DFT results

Crystal & Symmetry & Method & Remark & Result & measured \\
\hline
F$_{5}$MgSb & P2$_{1}$/c, No. 14 & r2SCAN meta-GGA & - & ΔE$_{hull}$ 39 meV/atom; E$_{coh}$ 4.26 eV/atom; mass density 4.17 g cm⁻³; formation energy E$_{f}$ calculated with spin–orbit coupling (SOC) -3.015 eV/atom & - \\
Fe10O11 & P-1 & r2SCAN+U & - & ΔE$_{hull}$ 41 meV/atom; mass density 5.57 g cm⁻³ & - \\
Ba$_{6}$OS$_{2}$Se$_{3}$ & C2/m, No. 12 & r2SCAN+rVV10 & - & ΔE$_{hull}$ 81 meV/atom; E$_{coh}$ 4.94 eV/atom; mass density 4.90 g cm⁻³ & - \\
Na2ScInI6 & R3 & r2SCAN+rVV10 & - & ΔE$_{hull}$ 51 meV/atom; E$_{coh}$ 3.00 eV/atom; mass density 4.21 g cm⁻³; formation energy E$_{f}$ calculated with spin–orbit coupling (SOC) -1.201 eV/atom & - \\
Eu2CmTaO6 & P21/c & r2SCAN meta-GGA & One structure of this formula that might lie lower, Eu2CmTaO6 (structure by analogy, space group Pc, with 20 atoms in its primitive cell), went uncalculated, so the energy above the hull may be too low & ΔE$_{hull}$ 12 meV/atom & - \\
BaCaHfZrO6 & F-43m & r2SCAN meta-GGA & - & ΔE$_{hull}$ 102 meV/atom; E$_{coh}$ 6.84 eV/atom; mass density 6.33 g cm⁻³; formation energy E$_{f}$ calculated with spin–orbit coupling (SOC) -3.522 eV/atom & - \\
AlCsMo$_{2}$O$_{8}$ & P$\bar{3}$m1, No. 164 & r2SCAN meta-GGA & - & ΔE$_{hull}$ 0.0 meV/atom; E$_{coh}$ 5.64 eV/atom; mass density 3.66 g cm⁻³ & - \\
tetragonal PdS & - & r2SCAN meta-GGA & - & ΔE$_{hull}$ 0.0 meV/atom; E$_{coh}$ 3.99 eV/atom; mass density 6.61 g cm⁻³ & cohesive energy 724 kJ/mol (heats of formation), density 6.6 g/cm³ (tetragonal, 298.15 K) \\
Gd2O2(SeO4) & I-42m & r2SCAN meta-GGA & - & ΔE$_{hull}$ 71 meV/atom; E$_{coh}$ 5.51 eV/atom; mass density 6.44 g cm⁻³ & - \\
Fe3O4 & Imma & r2SCAN+U & - & ΔE$_{hull}$ 0.0 meV/atom; mass density 5.11 g cm⁻³ & Fe3O4 (inverse spinel, Fd-3m): density 5.2 g/cm³ \\
Gd$_{2}$O$_{4}$Sr & Fd$\bar{3}$m, No. 227 & r2SCAN meta-GGA & - & ΔE$_{hull}$ 26 meV/atom; E$_{coh}$ 6.51 eV/atom; mass density 6.36 g cm⁻³ & - \\
Cl$_{4}$CoK$_{2}$ & P2$_{1}$/m, No. 11 & r2SCAN+U+rVV10 & - & ΔE$_{hull}$ 8 meV/atom; mass density 2.40 g cm⁻³ & - \\
BCdF$_{4}$I & C2/m, No. 12 & r2SCAN+rVV10 & - & ΔE$_{hull}$ 56 meV/atom; E$_{coh}$ 4.23 eV/atom; mass density 4.18 g cm⁻³; formation energy E$_{f}$ calculated with spin–orbit coupling (SOC) -2.426 eV/atom & - \\
MnO$_{8}$Sr$_{4}$Ta & Cmmm, No. 65 & r2SCAN+U & - & ΔE$_{hull}$ 0.0 meV/atom; mass density 5.97 g cm⁻³; formation energy E$_{f}$ calculated with spin–orbit coupling (SOC) -3.096 eV/atom & - \\
C$_{6}$H$_{14}$CuN$_{8}$O$_{10}$ & P$\bar{1}$, No. 2 & r2SCAN+rVV10 & - & ΔE$_{hull}$ 287 meV/atom; E$_{coh}$ 4.35 eV/atom; mass density 1.99 g cm⁻³ & - \\
BiGaMg & F$\bar{4}$3m, No. 216 & r2SCAN+rVV10 & - & ΔE$_{hull}$ 155 meV/atom; E$_{coh}$ 2.48 eV/atom; mass density 6.37 g cm⁻³; formation energy E$_{f}$ calculated with spin–orbit coupling (SOC) 0.000 eV/atom & - \\
Na$_{5}$O$_{6}$Re & C2/m, No. 12 & r2SCAN meta-GGA & - & ΔE$_{hull}$ 0.0 meV/atom; E$_{coh}$ 4.41 eV/atom; mass density 4.65 g cm⁻³; formation energy E$_{f}$ calculated with spin–orbit coupling (SOC) -1.906 eV/atom & - \\
CuV2(NH3)2O6 & P2/c & r2SCAN+U & - & ΔE$_{hull}$ 67 meV/atom; mass density 2.82 g cm⁻³ & - \\
Cr$_{3}$KS$_{3}$ & P6$_{3}$/m, No. 176 & r2SCAN meta-GGA & - & ΔE$_{hull}$ 9 meV/atom; E$_{coh}$ 3.86 eV/atom; mass density 3.33 g cm⁻³ & - \\
BaO$_{6}$PdTe & P312, No. 149 & r2SCAN meta-GGA & - & ΔE$_{hull}$ 0.0 meV/atom; E$_{coh}$ 4.34 eV/atom; mass density 5.63 g cm⁻³; formation energy E$_{f}$ calculated with spin–orbit coupling (SOC) -1.506 eV/atom & - \\
AmBr$_{6}$Fr$_{2}$Li & Fm$\bar{3}$m, No. 225 & r2SCAN+rVV10 & - & ΔE$_{hull}$ 0.0 meV/atom; mass density 5.67 g cm⁻³; formation energy E$_{f}$ calculated with spin–orbit coupling (SOC) -1.948 eV/atom & - \\
Cr$_{2}$Se$_{6}$TiTl$_{2}$ & C2/m, No. 12 & r2SCAN+rVV10 & - & ΔE$_{hull}$ 11 meV/atom; E$_{coh}$ 3.90 eV/atom; mass density 6.38 g cm⁻³; formation energy E$_{f}$ calculated with spin–orbit coupling (SOC) -0.844 eV/atom & - \\
Sr5OS4 & I4 & r2SCAN+rVV10 & - & ΔE$_{hull}$ 81 meV/atom; E$_{coh}$ 5.01 eV/atom; mass density 3.82 g cm⁻³ & - \\
S$_{4}$SiSn$_{2}$ & P2$_{1}$/c, No. 14 & r2SCAN+rVV10 & - & ΔE$_{hull}$ 6 meV/atom; E$_{coh}$ 4.06 eV/atom; mass density 3.83 g cm⁻³; formation energy E$_{f}$ calculated with spin–orbit coupling (SOC) -0.612 eV/atom & density 3.869 g/cm³ (monoclinic, X-ray density) \\
BiP$_{2}$RbS$_{6}$ & P2$_{1}$, No. 4 & r2SCAN+rVV10 & - & ΔE$_{hull}$ 0.0 meV/atom; E$_{coh}$ 3.53 eV/atom; mass density 3.66 g cm⁻³; formation energy E$_{f}$ calculated with spin–orbit coupling (SOC) -0.608 eV/atom & - \\
MnNbO$_{6}$Sr$_{2}$ & C2/m, No. 12 & r2SCAN+U & - & ΔE$_{hull}$ 0.0 meV/atom; mass density 5.55 g cm⁻³ & - \\
BaCl$_{8}$Cu$_{2}$Mn & C2/m, No. 12 & r2SCAN+U+rVV10 & - & ΔE$_{hull}$ 93 meV/atom; mass density 3.29 g cm⁻³ & - \\
CuN$_{2}$O$_{6}$ & P$\bar{1}$, No. 2 & r2SCAN+rVV10 & - & ΔE$_{hull}$ 7 meV/atom; E$_{coh}$ 3.83 eV/atom; mass density 3.32 g cm⁻³ & - \\
Cl$_{4}$CuKPb & P2$_{1}$/m, No. 11 & r2SCAN+rVV10 & - & ΔE$_{hull}$ 32 meV/atom; E$_{coh}$ 3.36 eV/atom; mass density 4.26 g cm⁻³; formation energy E$_{f}$ calculated with spin–orbit coupling (SOC) -1.400 eV/atom & - \\
TlMgGaO4 & R3m & r2SCAN meta-GGA & - & ΔE$_{hull}$ 43 meV/atom; E$_{coh}$ 4.43 eV/atom; mass density 7.05 g cm⁻³; formation energy E$_{f}$ calculated with spin–orbit coupling (SOC) -1.844 eV/atom & - \\
I$_{6}$Mg$_{2}$Ni & P$\bar{3}$1m, No. 162 & r2SCAN+U+rVV10 & - & ΔE$_{hull}$ 12 meV/atom; mass density 4.86 g cm⁻³; formation energy E$_{f}$ calculated with spin–orbit coupling (SOC) -0.880 eV/atom & - \\
BeVSi2O6 & C2/c & r2SCAN+U & - & ΔE$_{hull}$ 40 meV/atom; mass density 3.36 g cm⁻³ & - \\